[PBEsol+D3(BJ)] KCaBi (space group P4/nmm, No. 129): cell volume = 222.5 Å³, number of formula units Z = 2